DFT results

Ca6SSe4 (C2)
functional: r²SCAN+D4
cell volume V (22 atoms): 597.6 Å³

ordered SrTi0.5Hf0.5O3 (P4/mmm)
functional: r2SCAN
cell volume V: 129.1 Å³
number of atoms in the cell: 10

intermetallic Ti2PtAl3 (Cmmm)
functional: r2SCAN
cell volume V: 184.1 Å³
number of formula units Z: 2
volume per atom: 15.34 Å³

Ca2InN (calcium indium nitride) (Cmcm)
functional: r²SCAN+rVV10
cell volume V (Z = 4): 346.6 Å³
volume per atom: 21.66 Å³